First-principles data

Within r²SCAN+U, NbVO3(OH) in Cc, #9 is found to have a M_tot per f.u. of 3.00 μ_B.
Ta10CoCu in C2/m was studied in MS-PBEl (remark: another spin order may be lower), where its M_tot per f.u. equals 0.95 μ_B.
Within DFT-r2SCAN, CrGe2 in I4/mcm, #140 is found to have a M_tot per f.u. of 0.00 μ_B.
Within DFT-r2SCAN, Cs2Ga2GeSb4 in Ibam, #72 is found to have a M_tot per f.u. of 0.00 μ_B.
Within DFT-r2SCAN, Tl2Ag2SnTe4 in P2/c, #13 is found to have a M_tot per f.u. of 0.00 μ_B.
Within DFT-HSE06, Fe3RuZn12 in Amm2 (remark: not the ground state) is found to have a M_tot per f.u. of 6.86 μ_B.
BeFeN2 in I-42d, #122 was studied in DFT-r2SCAN, where its M_tot per f.u. equals 0.00 μ_B.
Within r²SCAN+rVV10, AgUBr6 in C2, #5 (remark: the magnetic order is undecided) is found to have a M_tot per f.u. of 0.00 μ_B.
CuSeS in P213 was studied in DFT-PBE, where its M_tot per f.u. equals 0.00 μ_B.
Within DFT-r2SCAN, V2Cu3Ni3 in Pmmm, #47 (remark: another spin order may be lower) is found to have a M_tot per f.u. of 5.06 μ_B.
Within DFT-r2SCAN, Cu3GaAl10O18 in P1, #1 is found to have a M_tot per f.u. of 0.00 μ_B.
K2Fe2Ge2O7 in Cm was studied in DFT-r2SCAN (remark: another spin order may be lower), where its M_tot per f.u. equals 8.01 μ_B.
Within revTPSS, CoNi in R-3m, #166 is found to have a M_tot per f.u. of 2.28 μ_B.
Rb2CoCl5 in P2/m was studied in r²SCAN+U+rVV10, where its M_tot per f.u. equals 0.00 μ_B.
Na2AgSb in Cmcm, #63 was studied in r²SCAN+rVV10, where its M_tot per f.u. equals 0.00 μ_B.
Within r²SCAN+rVV10, Fe2SBr2 in Cmc2_1, #36 is found to have a M_tot per f.u. of 0.00 μ_B.
Within B3LYP, Cr2N in P-31m, #162 (remark: in its own antiferromagnetic order) is found to have a M_tot per f.u. of 0.00 μ_B.
Within r²SCAN+rVV10, LiSrAl2 in Cmcm, #63 is found to have a M_tot per f.u. of 0.00 μ_B.
NdPd2Ag5 in I4/mmm, #139 was studied in DFT-r2SCAN (remark: 4f moments left out), where its M_tot per f.u. equals 0.00 μ_B.
Mn2CrCGe in I4/mcm, #140 was studied in HSE03 (remark: other calculations of this phase find no net moment), where its M_tot per f.u. equals 7.67 μ_B.
Within DFT-PBEsol, ThTc2 in P6_3/mmc, #194 is found to have a M_tot per f.u. of 0.00 μ_B.
NaAlSn5 in P1 was studied in r²SCAN+rVV10, where its M_tot per f.u. equals 0.00 μ_B.
SnReF8 in P4/mmm, #123 was studied in r²SCAN+rVV10, where its M_tot per f.u. equals 0.00 μ_B.
MoAl35As18P18 in Pm, #6 was studied in r²SCANh (remark: the magnetic order is undecided), where its M_tot per f.u. equals 3.00 μ_B.
Within DFT-r2SCAN, CsAu2Tl in Fm-3m is found to have a M_tot per f.u. of 0.00 μ_B.
Within r²SCAN+rVV10, Ba(AsF6)2 in P-4m2 is found to have a M_tot per f.u. of 0.00 μ_B.
V2Al9Pb3 in P-3m1 was studied in DFT-PBE, where its M_tot per f.u. equals 0.00 μ_B.
Within r²SCAN+rVV10, rhombohedral CaUO4 is found to have a M_tot per f.u. of 0.00 μ_B.
Within DFT-HSE06, RbPO3 in Pnma is found to have a M_tot per f.u. of 0.00 μ_B.
Within DFT-HSE06, Be3AlPSe3 in Pmc2_1, #26 is found to have a M_tot per f.u. of 0.00 μ_B.
RbBiInF6 in F-43m, #216 was studied in DFT-r2SCAN, where its M_tot per f.u. equals 0.00 μ_B.
NiInGe in P2_1/m, #11 was studied in DFT-r2SCAN, where its M_tot per f.u. equals 0.00 μ_B.